Computed values

Calculations on Mg on Al's site in Ga2Al2As2O9 (Pbam) (in the growth that favours it most) with r²SCAN with HSE06 band edges (remark: further charges may be stable) yield a formation energy in the 0 charge state with the Fermi level at the valence band maximum of 1.79 eV and a formation energy in the -1 charge state with the Fermi level at the valence band maximum of 2.97 eV.

Calculations on the point defect F_S in KBi2CuS4 (Cmc2_1, #36) (4a site (0, 0.43, 0.01), most favorable growth conditions for the defect) with r²SCAN with HSE06 band edges yield a formation energy in the +1 charge state with the Fermi level at the valence band maximum of -0.12 eV, a formation energy in the -1 charge state with the Fermi level at the valence band maximum of 2.59 eV, a formation energy in the -2 charge state with the Fermi level at the valence band maximum of 3.94 eV and a formation energy in the -3 charge state with the Fermi level at the valence band maximum of 5.10 eV.